First-principles data

According to r2SCAN+U shifted to the HSE06 gap, triclinic V6O7F5 [P1] has a theoretical absorption edge offset above E_g of 0.23 eV, a threshold energy for direct absorption of 10 per micrometer of 2.01 eV, a direct absorption coefficient at 589 nm of 8.1 per μm and a theoretical maximum power conversion efficiency of a 0.5 μm thick solar cell from direct absorption of 20.6 %.

According to HSE06 on a learned potential's paths, Al migration by the interstitial mechanism in Al4SbAs3 [P-43m] (charge: 3, path: the easiest) has a migration barrier of 0.80 eV.

According to r2SCAN+rVV10 with HSE06 band edges, Ti3Al(10-10) on a HoN(100) substrate (remark: this method failed a lab check: a barrier's change between two metals on one substrate; 4f levels left out) has a Schottky barrier height for electrons of -0.293 eV and a Schottky barrier height for holes of 1.12 eV.

At the DFT-r2SCAN level, tetragonal Y2PdAu [P4/mmm] shows a plasma frequency of 5.86 eV, a Fermi velocity v_F (rms) of 6.56 ×10⁵ m/s, a bulk resistivity × electron mean free path of 9.83 ×10⁻¹⁶ Ω m², a minimum plasma frequency of 5.82 eV, a maximum plasma frequency of 5.93 eV and a resistivity × MFP along the best axis of 9.71 ×10⁻¹⁶ Ω m².

According to r2SCAN+rVV10, orthorhombic NiNb8Si2Te8 [I222] has an elastic shear modulus of 27 GPa and an elastic modulus of 66 GPa.

According to PET-OMat-S+D3(BJ) (machine-learned potential), monoclinic Sb4S4I3Cl [Cm] has a K_0 of 23 GPa.

At the r2SCAN+D4 level, SbBrF2 [P21] shows a net magnetization of 0.00 μ_B/atom.

At the r2SCAN with HSE06 band edges level, Cu_i in γ-TeO2 (growth conditions giving the lowest defect formation energy) shows an energy of formation for net charge +3 with the electron chemical potential at the VBM of -3.03 eV, an energy of formation for net charge +2 with the electron chemical potential at the VBM of -2.72 eV, an energy of formation for net charge +1 with the electron chemical potential at the VBM of -1.19 eV and an energy of formation for net charge 0 with the electron chemical potential at the VBM of 2.29 eV.

According to DFT-r2SCAN, tetragonal Y4Sn2N [I4/mmm] has a K_0 of 78 GPa.

At the DFT-r2SCAN level, pseudobrookite-type Sc2TiO5 (temperature: 300) shows a phonon thermal conductivity κ_ph in the direction where it is highest, from the Boltzmann equation with r2SCAN at room temperature of 9.54 W/m·K, a κ_L (avg., isotopically pure, 300 K, r2SCAN-BTE) of 9.01 W/m·K, a four-phonon contribution to the total scattering rate of heat-carrying phonons at room temperature (BTE, r2SCAN) of 7.8 %, a phonon mean free path at 50% cumulative lattice thermal conductivity at room temperature (BTE, r2SCAN) of 39.2 nm, a κ_L along a at room temperature (BTE, r2SCAN) of 9.33 W/m·K and a b-axis lattice thermal conductivity at room temperature from the Boltzmann transport equation with r2SCAN of 8.13 W/m·K.

According to PET-MAD-S 1.6 (machine-learned potential), W2Mo2Si7Ge [I4mm] (at 1.5 GPa) (remark: without LO-TO splitting) has a highest Γ-point phonon frequency of 435 cm-1.

At the DFT-r2SCAN level, Ag2S [P212121] shows an imaginary part of the interband dielectric function at 0.5 eV of 4.4, an imaginary part of the interband dielectric function at 0.75 eV of 3.3, an imaginary part of the interband dielectric function at 1 eV of 3.1, an imaginary part of the interband dielectric function at 1.25 eV of 3.2, an imaginary part of the interband dielectric function at 1.5 eV of 3.2 and an imaginary part of the interband dielectric function at 2 eV of 4.5.

At the DFT-r2SCAN level, the (10-10) surface of Nb2CrFe3 [P63/mmc] (4.2 Å film) (remark: doubtful) shows a surface energy γ of 2.69 J/m2.

At the r2SCAN+rVV10 level, V3S2 [I4/mmm] shows a principal component of the electric field gradient at the sulfur site of 1.20 ×10²¹ V/m², an asymmetry parameter η of the S EFG tensor of 0.00, an absolute value of the nuclear quadrupole coupling constant of sulfur of 2.01 MHz and a position of the highest-frequency peak in the sulfur NQR spectrum of 1.01 MHz.

According to r2SCAN+rVV10, monoclinic Tl3Mg2SbTe6 [C2/m] has a total DOS at the Fermi energy calculated with SOC of 0.47 per eV per atom.

According to r2SCAN+rVV10, C6H10N4O8S2Zn [P-1] has a ratio of bulk modulus to shear modulus of 2.19, a longitudinal sound velocity of 4.90 km/s, a transverse acoustic velocity of 2.61 km/s, a mean sound velocity v_m of 2.91 km/s, a Debye temperature T_D of 407 K and a theoretical minimum κ_L of 1.2 W/m·K.